Computed values

crystal; space group; theory; result
In6Sn2Bi; C2/c; r2SCAN; "E_coh 2.53 eV per atom; electronic DOS g(E_F) 0.44 per eV per atom; bare Sommerfeld coefficient 9.45 mJ/(mol K²); crystal density 7.45 g cm⁻³; heat of formation with spin-orbit effects included 0.047 eV per atom"
CoPd5Cu2; I4/mmm; r2SCAN; "E_coh 4.16 eV per atom; electronic DOS g(E_F) 0.57 per eV per atom; bare Sommerfeld coefficient 10.72 mJ/(mol K²); crystal density 10.79 g cm⁻³"
YbNiGa; Pnma; r2SCAN; "E_coh 3.73 eV per atom; electronic DOS g(E_F) 1.08 per eV per atom; bare Sommerfeld coefficient 7.65 mJ/(mol K²); crystal density 9.61 g cm⁻³; heat of formation with spin-orbit effects included -0.585 eV per atom"
V3W3Al2; R32; r2SCAN; "E_coh 5.81 eV per atom; electronic DOS g(E_F) 0.81 per eV per atom; bare Sommerfeld coefficient 15.36 mJ/(mol K²); crystal density 10.88 g cm⁻³; heat of formation with spin-orbit effects included -0.165 eV per atom"
Ba3SrCu; P21/m; r2SCAN; "E_coh 2.33 eV per atom; electronic DOS g(E_F) 0.73 per eV per atom; bare Sommerfeld coefficient 8.60 mJ/(mol K²); crystal density 3.72 g cm⁻³"
V5ZnAl4; P4/mmm; r2SCAN; "E_coh 4.19 eV per atom; electronic DOS g(E_F) 0.66 per eV per atom; bare Sommerfeld coefficient 15.6 mJ/(mol K²); crystal density 4.95 g cm⁻³"
MgIn5Ga; P4/mmm; r2SCAN; "E_coh 2.37 eV per atom; electronic DOS g(E_F) 0.41 per eV per atom; bare Sommerfeld coefficient 6.86 mJ/(mol K²); crystal density 6.39 g cm⁻³"
CaIn4Ga2; P4/nbm; r2SCAN; "E_coh 2.75 eV per atom; electronic DOS g(E_F) 0.29 per eV per atom; bare Sommerfeld coefficient 4.83 mJ/(mol K²); crystal density 6.16 g cm⁻³"
LaVOSe2; C2/m; r2SCAN; "E_coh 5.52 eV per atom; electronic DOS g(E_F) 0.08 per eV per atom; bare Sommerfeld coefficient 0.90 mJ/(mol K²); crystal density 6.23 g cm⁻³"
YbPo; Fm-3m; r²SCAN+rVV10; "E_coh 3.85 eV per atom; electronic DOS g(E_F) 0.28 per eV per atom; bare Sommerfeld coefficient 1.32 mJ/(mol K²); crystal density 9.65 g cm⁻³; heat of formation with spin-orbit effects included -1.354 eV per atom"
K4PtO4; I4/m; r2SCAN; "E_coh 3.54 eV per atom; electronic DOS g(E_F) 0.57 per eV per atom; bare Sommerfeld coefficient 12.15 mJ/(mol K²); crystal density 4.25 g cm⁻³; heat of formation with spin-orbit effects included -1.282 eV per atom"
Ti3Mn8Ga; Cm; r2SCAN; "E_coh 3.66 eV per atom; electronic DOS g(E_F) 0.59 per eV per atom; bare Sommerfeld coefficient 16.8 mJ/(mol K²); crystal density 6.42 g cm⁻³"
Mg2Ir3Ga2; R-3m; r2SCAN; "E_coh 4.78 eV per atom; electronic DOS g(E_F) 0.42 per eV per atom; bare Sommerfeld coefficient 6.86 mJ/(mol K²); crystal density 11.47 g cm⁻³; heat of formation with spin-orbit effects included -0.412 eV per atom"
BiSbPo3; R3m; r²SCAN+rVV10; "E_coh 2.63 eV per atom; electronic DOS g(E_F) 0.005 per eV per atom; bare Sommerfeld coefficient 0.060 mJ/(mol K²); crystal density 8.90 g cm⁻³; heat of formation with spin-orbit effects included -0.043 eV per atom"
YbNi3Ga2; P6/mmm; r2SCAN; "E_coh 4.12 eV per atom; electronic DOS g(E_F) 0.90 per eV per atom; bare Sommerfeld coefficient 12.66 mJ/(mol K²); crystal density 9.26 g cm⁻³; heat of formation with spin-orbit effects included -0.523 eV per atom"
UAmS3; Pnma; r2SCAN; "E_coh 5.38 eV per atom; electronic DOS g(E_F) 0.54 per eV per atom; bare Sommerfeld coefficient 6.30 mJ/(mol K²); crystal density 8.32 g cm⁻³; heat of formation with spin-orbit effects included -2.056 eV per atom"
MoCr5Ge2; P-4m2; r2SCAN; "E_coh 3.78 eV per atom; electronic DOS g(E_F) 0.70 per eV per atom; bare Sommerfeld coefficient 13.20 mJ/(mol K²); crystal density 8.31 g cm⁻³"
LaBiSe; I4/mmm; r²SCAN+rVV10; "E_coh 4.82 eV per atom; electronic DOS g(E_F) 0.09 per eV per atom; bare Sommerfeld coefficient 0.60 mJ/(mol K²); crystal density 8.05 g cm⁻³; heat of formation with spin-orbit effects included -1.656 eV per atom"
Ca2UPuN4; P2/m; r2SCAN; "E_coh 5.55 eV per atom; electronic DOS g(E_F) 0.19 per eV per atom; bare Sommerfeld coefficient 3.60 mJ/(mol K²); crystal density 8.43 g cm⁻³; heat of formation with spin-orbit effects included -1.568 eV per atom"
In2Sn; Fm-3m; r2SCAN; "E_coh 2.63 eV per atom; electronic DOS g(E_F) 0.22 per eV per atom; bare Sommerfeld coefficient 1.53 mJ/(mol K²); crystal density 6.26 g cm⁻³; heat of formation with spin-orbit effects included 0.055 eV per atom"
YbMg2Sb2; P-3m1; r²SCAN+rVV10; "E_coh 3.14 eV per atom; electronic DOS g(E_F) 0.17 per eV per atom; bare Sommerfeld coefficient 2.00 mJ/(mol K²); crystal density 5.62 g cm⁻³; heat of formation with spin-orbit effects included -0.831 eV per atom"
Tl3PaPu2Se6; C2/m; r²SCAN+rVV10; "E_coh 4.46 eV per atom; electronic DOS g(E_F) 0.69 per eV per atom; bare Sommerfeld coefficient 19.6 mJ/(mol K²); crystal density 8.33 g cm⁻³; heat of formation with spin-orbit effects included -1.270 eV per atom"
MgIn12Sn3; P4/mmm; r2SCAN; "E_coh 2.49 eV per atom; electronic DOS g(E_F) 0.44 per eV per atom; bare Sommerfeld coefficient 16.5 mJ/(mol K²); crystal density 7.00 g cm⁻³; heat of formation with spin-orbit effects included 0.030 eV per atom"
La4Rh; I41/amd; r2SCAN; "E_coh 4.62 eV per atom; electronic DOS g(E_F) 0.91 per eV per atom; bare Sommerfeld coefficient 10.75 mJ/(mol K²); crystal density 6.26 g cm⁻³"
Ti5NbMn6; Immm; r2SCAN; "E_coh 4.20 eV per atom; electronic DOS g(E_F) 0.77 per eV per atom; bare Sommerfeld coefficient 21.8 mJ/(mol K²); crystal density 6.67 g cm⁻³"
In5Ga4; C2/m; r2SCAN; "E_coh 2.53 eV per atom; electronic DOS g(E_F) 0.39 per eV per atom; bare Sommerfeld coefficient 8.19 mJ/(mol K²); crystal density 6.76 g cm⁻³"
Bi2Sb3; Cm; r²SCAN+rVV10; "E_coh 2.70 eV per atom; electronic DOS g(E_F) 0.03 per eV per atom; bare Sommerfeld coefficient 0.35 mJ/(mol K²); crystal density 7.95 g cm⁻³"
Co5Ir; P-62m; r2SCAN; "E_coh 5.11 eV per atom; electronic DOS g(E_F) 0.74 per eV per atom; bare Sommerfeld coefficient 10.50 mJ/(mol K²); crystal density 11.81 g cm⁻³; heat of formation with spin-orbit effects included 0.015 eV per atom"
Na3NpSn2Se6; C2/m; r²SCAN+rVV10; "E_coh 3.74 eV per atom; electronic DOS g(E_F) 0.32 per eV per atom; bare Sommerfeld coefficient 9.0 mJ/(mol K²); crystal density 5.48 g cm⁻³; heat of formation with spin-orbit effects included -1.109 eV per atom"
Ba5Mg; P4/mmm; r2SCAN; "E_coh 2.01 eV per atom; electronic DOS g(E_F) 0.82 per eV per atom; bare Sommerfeld coefficient 11.64 mJ/(mol K²); crystal density 3.31 g cm⁻³"
TaNbMn2; Fm-3m; r2SCAN; "E_coh 5.26 eV per atom; electronic DOS g(E_F) 0.30 per eV per atom; bare Sommerfeld coefficient 2.80 mJ/(mol K²); crystal density 11.25 g cm⁻³; heat of formation with spin-orbit effects included -0.061 eV per atom"
Ba3Sr2Ca; Cmmm; r2SCAN; "E_coh 1.96 eV per atom; electronic DOS g(E_F) 1.04 per eV per atom; bare Sommerfeld coefficient 14.76 mJ/(mol K²); crystal density 2.97 g cm⁻³"